Computed values

r²SCAN predicts that the NdAuIn(10-10) surface (P-62m) (Nd termination above Au) has a mean tensile surface stress (τ11 + τ22)/2 of 1.0 N/m.
r²SCAN gives the (101) surface of Sc2Co (I4/mcm) (ending in Sc over Co) a mean tensile surface stress (τ11 + τ22)/2 of 1.4 N/m.